Calculations on In3GaAs4 (P-43m) with PET-OMat-S (machine-learned potential) yield a unit cell volume of 225.1 Å³ and a number of formula units Z of 1.
Calculations on Hf$_{4}$LaN$_{6}$ (C2/m) with DFT (r2SCAN) yield a cell volume (22 atoms) of 301.6 Å³.
With hybrid DFT (HSE06), we obtain for Bi2O3 (Cmce) a unit cell volume of 365.0 Å³ and a number of atoms in the cell of 20.
With SevenNet-l3i5 (machine-learned potential), we obtain for CuCr$_{5}$ (P2/m) a cell volume (6 atoms) of 70.11 Å³.
Calculations on Ba$_{3}$H$_{2}$As$_{4}$O$_{14}$ (C2/c) with DFT (r2SCAN) yield a unit cell volume of 1390 Å³ and a number of formula units Z of 4.
With DFT-PBEsol, we obtain for AlNi$_{2}$Lu$_{2}$ (Immm) a volume of the unit cell (10 atoms) of 171.4 Å³.
With PET-OMAD-S (machine-learned potential), we obtain for InF$_{3}$ (R-3c) a volume of the conventional unit cell (hexagonal axes) of 367.4 Å³, a number of formula units Z of 6 and a volume per atom of 15.31 Å³.
Calculations on Pd$_{4}$Ge (Cmmm) with r2SCAN+rVV10 yield a cell volume V of 155.9 Å³ and a number of atoms in the cell of 10.
With DFT-PBE, we obtain for Ir$_{2}$YCa$_{7}$ (Fd-3m) a conventional cell volume of 2733 Å³ and a number of atoms in the cell of 80.
With DFT (r2SCAN), we obtain for CoMn2O5(OH) (Pmn21) a cell volume (20 atoms) of 164.8 Å³.
Calculations on MgCN$_{2}$ (R-3m) with DFT (r2SCAN) yield a cell volume (hexagonal axes, 12 atoms) of 130.3 Å³.
With DFT (r2SCAN), we obtain for YN$_{3}$O$_{9}$ (P2$_{1}$/c) a cell volume (52 atoms) of 663.0 Å³.
With optB88-vdW, we obtain for anglesite (PbSO$_{4}$) (Pnma) a conventional cell volume (Z = 4) of 322.3 Å³ and a volume per atom of 13.43 Å³.
Calculations on AsTeS$_{2}$ (P1) with r2SCAN+rVV10 yield a conventional cell volume (8 atoms) of 232.7 Å³.
With hybrid DFT (HSE06), we obtain for Pd$_{6}$CoCr (P4/mmm) (remark: not the ground state; doubtful) a volume of the conventional unit cell of 118.9 Å³ and a number of formula units Z of 1.
With rSCAN, we obtain for TiZn2Sb (I-4m2) a conventional cell volume of 135.0 Å³ and a number of formula units Z of 2.
With DFT-PBEsol, we obtain for Al$_{3}$Pt$_{2}$Si (Pn-3m) a unit cell volume (12 atoms) of 199.2 Å³.
With r2SCAN+rVV10, we obtain for Al$_{3}$MnPS$_{4}$ (P3m1) a unit cell volume (Z = 1) of 177.8 Å³.
With DFT-PBE, we obtain for Ge3Si2C3 (P3m1) a volume of the conventional unit cell of 110.9 Å³ and a number of atoms in the cell of 8.
With GAM, we obtain for K$_{3}$RbS$_{2}$ (P-4m2) a unit cell volume (6 atoms) of 217.8 Å³.
Calculations on GaAl$_{4}$N$_{3}$As$_{2}$ (P1) with hybrid DFT (HSE06) yield a unit cell volume (Z = 1) of 144.7 Å³ and a volume per atom of 14.47 Å³.
Calculations on TlBr2 (Pnna) with hybrid DFT (HSE06) yield a unit cell volume of 949.9 Å³ and a number of atoms in the cell of 24.
Calculations on Ta4CdC2P (Amm2) with PET-MAD-S 1.6 (machine-learned potential) yield a conventional cell volume (16 atoms) of 233.0 Å³.
With MACE-MPA-0 (machine-learned potential), we obtain for PuCs$_{2}$O$_{2}$Br$_{4}$ (C2/m) a volume of the unit cell (18 atoms) of 679.9 Å³ and a volume per atom of 37.77 Å³.